Simulation summary

| compound | space group | case | functional | remark | result |
|---|---|---|---|---|---|
| rhombohedral LaAlO3 | R-3c | Si on Al's site next to Sr on La's site | PBE0 | - | E_bind ((Si_Al–Sr_La)^+1 formed from Si_Al^+1 + Sr_La^0, > 0 is attractive) 0.04 eV; E_bind ((Si_Al–Sr_La)^0 formed from Si_Al^+1 + Sr_La^-1, > 0 is attractive) 0.13 eV |
| GaN | - | complex formed by Ga-site Ca and a vacant Ga site | HSE06 | Ca_Ga–v_Ga(-4) may not be converged; Ca_Ga–v_Ga can rearrange into a lower defect | E_bind (n-type limit, E_F = E_c, > 0 is attractive) -0.92 eV |
| monoclinic Ga2O3 | - | complex formed by Ga-site Hf and Ga-site Zr | HSE06 | - | E_bind ((Hf_Ga–Zr_Ga)^+2 formed from Hf_Ga^+1 + Zr_Ga^+1, > 0 is attractive) -0.28 eV |
| alpha-Al2O3 | R-3c | Ga on Al's site next to Zn on Al's site | HSE06 | - | E_bind ((Ga_Al–Zn_Al)^+1 formed from Ga_Al^0 + Zn_Al^+1, > 0 is attractive) 0.04 eV; E_bind ((Ga_Al–Zn_Al)^0 formed from Ga_Al^0 + Zn_Al^0, > 0 is attractive) 0.01 eV; E_bind ((Ga_Al–Zn_Al)^-1 formed from Ga_Al^0 + Zn_Al^-1, > 0 is attractive) 0.01 eV |